Computed values

We ran HSE06 on Nb2VRh (space group Ama2) and found that its density of states within about 0.2 eV of the Fermi level is 0.401 states/eV per atom. When La2PtPb3 (space group Imm2) is calculated with r2SCAN, the density of states within about 0.2 eV of the Fermi level is 0.561 states/eV per atom. When BiHgLaO (space group P4/nmm, #129) is calculated with PBEsol, the density of states within about 0.2 eV of the Fermi level is 0.224 states/eV per atom, the elastic constant C11 is 102.2 GPa, the elastic constant C12 is 52.82 GPa, the elastic constant C13 is 41.51 GPa, the elastic constant C33 is 49.33 GPa and the elastic constant C44 is -8.29 GPa. We ran HSEsol on Ga3InNAs3 (space group Pm, #6) (under biaxial strain of +3% in the (010) plane) and found that its density of states within about 0.2 eV of the Fermi level is 0.032 states/eV per atom, its energy relative to the unstrained cell is 21.44 meV/atom and its mean in-plane stress, positive in tension is 5.422 GPa. We ran HISS on Cd5SSe3Te (space group I4mm, #107) and found that its density of states within about 0.2 eV of the Fermi level is 0.040 states/eV per atom. When Au2Nb3 (space group I4/mmm, #139) (under biaxial strain of +2.4% in the (001) plane) is calculated with HSE06, the density of states within about 0.2 eV of the Fermi level is 0.514 states/eV per atom, the energy relative to the unstrained cell is 18.41 meV/atom and the mean in-plane stress, positive in tension is 6.805 GPa. When Ag2Zn3Tl3 (space group R32) is calculated with LDA, the density of states within about 0.2 eV of the Fermi level is 0.320 states/eV per atom. When ZnLa2Si (space group Amm2, #38) (with the lattice vectors of La2AlSi) is calculated with HSE06, the density of states within about 0.2 eV of the Fermi level is 0.699 states/eV per atom and the mean Fermi velocity is 2.451 10⁵ m/s. We ran LDA on NiIrMo2 (space group Cmmm, #65) and found that its density of states within about 0.2 eV of the Fermi level is 0.832 states/eV per atom and its mean Fermi velocity is 3.930 10⁵ m/s. When Pt5Rh (space group C2/m, #12) is calculated with HSE06, the density of states within about 0.2 eV of the Fermi level is 1.278 states/eV per atom. When SiSn (space group Cm) (at 6 GPa) is calculated with PBEsol+D3(BJ), the density of states within about 0.2 eV of the Fermi level is 0.093 states/eV per atom. We ran r2SCAN on Ti3GeC (space group Cmcm) and found that its density of states within about 0.2 eV of the Fermi level is 0.594 states/eV per atom.